Computed values

Within r2SCAN+rVV10 with HSE06 band edges, a S self-interstitial in Cd4 S3 Se1 (Pmn21) (in the growth that favours it most) is found to have a formation energy with Fermi level at valence band top (charge +2) of 0.70 eV, a formation energy with Fermi level at valence band top (charge +1) of 0.93 eV, a formation energy with Fermi level at valence band top (charge 0) of 1.45 eV, a formation energy with Fermi level at valence band top (charge -1) of 4.03 eV and a formation energy with Fermi level at valence band top (charge -2) of 5.88 eV.
A missing In atom in indium bromide InBr3 (R-3) (in the growth that favours it most) was studied in r2SCAN+rVV10 with HSE06 band edges, where its formation energy with Fermi level at valence band top (charge +3) equals 3.45 eV, its formation energy with Fermi level at valence band top (charge +1) equals 3.88 eV, its formation energy with Fermi level at valence band top (charge 0) equals 5.10 eV, its formation energy with Fermi level at valence band top (charge -1) equals 6.91 eV, its formation energy with Fermi level at valence band top (charge -2) equals 8.57 eV and its formation energy with Fermi level at valence band top (charge -3) equals 11.46 eV.
C at the O position in N2 O1 Sr1 W1 (P1) (site 1a at 0.25 0.75 0.27, in equilibrium with the phases into which the crystal would decompose) was studied in r2SCAN with HSE06 band edges, where its formation energy with Fermi level at valence band top (charge 0) equals 4.20 eV, its formation energy with Fermi level at valence band top (charge -1) equals 5.05 eV and its formation energy with Fermi level at valence band top (charge -2) equals 5.96 eV.
Within r2SCAN with HSE06 band edges, O vacancy in NaLi3SiO4 (I41/a) (site 16f at 0.1 0.41 0.45, in the growth that favours it most) (remark: further charges may be stable) is found to have a formation energy with Fermi level at valence band top (charge +1) of -2.21 eV.
Li on Zn's site in Ag2ZnGeSe4 (I-4) (in the growth that favours it most) was studied in r2SCAN with HSE06 band edges, where its formation energy with Fermi level at valence band top (charge 0) equals 0.75 eV and its formation energy with Fermi level at valence band top (charge -1) equals 0.80 eV.
A N interstitial in low quartz (SiO2) (in the growth that favours it most) was studied in r2SCAN with HSE06 band edges (remark: further charges may be stable), where its formation energy with Fermi level at valence band top (charge +1) equals 3.33 eV, its formation energy with Fermi level at valence band top (charge 0) equals 5.54 eV, its formation energy with Fermi level at valence band top (charge -1) equals 10.27 eV, its formation energy with Fermi level at valence band top (charge -2) equals 17.02 eV and its formation energy with Fermi level at valence band top (charge -3) equals 22.75 eV.
A missing Cu atom in Ba1 Cu1 Sc1 Se1 Te2 (Cmcm) (in the growth that favours it most) was studied in r2SCAN+rVV10 with HSE06 band edges, where its formation energy with Fermi level at valence band top (charge +1) equals 1.20 eV, its formation energy with Fermi level at valence band top (charge 0) equals 0.64 eV and its formation energy with Fermi level at valence band top (charge -1) equals 0.66 eV.
Mn at the Sc position in scandium gallium oxide Sc3Ga5O12 (Ia-3d) (in the growth that favours it most) was studied in r2SCAN with HSE06 band edges (remark: further charges may be stable), where its formation energy with Fermi level at valence band top (charge +1) equals -0.32 eV and its formation energy with Fermi level at valence band top (charge -1) equals 3.54 eV.
Nd at the Ag position in Ag2 Ge1 Mg1 O4 (I-4) (site 2c at 0 0.5 0.25, in equilibrium with the phases into which the crystal would decompose) was studied in r2SCAN with HSE06 band edges (remark: further charges may be stable), where its formation energy with Fermi level at valence band top (charge +2) equals -0.70 eV, its formation energy with Fermi level at valence band top (charge +1) equals 1.09 eV and its formation energy with Fermi level at valence band top (charge 0) equals 3.02 eV.
Ge on In's site in In2GeS4 (Pnma) (site 4c at 0.12 0.25 0.64, in the growth that favours it most) was studied in r2SCAN with HSE06 band edges (remark: further charges may be stable), where its formation energy with Fermi level at valence band top (charge +1) equals -0.12 eV and its formation energy with Fermi level at valence band top (charge -1) equals 1.48 eV.
A H interstitial in chalcopyrite BeSiAs2 (I-42d) (in the growth that favours it most) was studied in r2SCAN with HSE06 band edges, where its formation energy with Fermi level at valence band top (charge +1) equals 1.35 eV and its formation energy with Fermi level at valence band top (charge -1) equals 3.04 eV.
O at the Te position in Bi1 Si1 Te3 (R-3) (in the growth that favours it most) was studied in r2SCAN+rVV10 with HSE06 band edges, where its formation energy with Fermi level at valence band top (charge 0) equals 2.33 eV, its formation energy with Fermi level at valence band top (charge -1) equals 3.47 eV and its formation energy with Fermi level at valence band top (charge -2) equals 4.88 eV.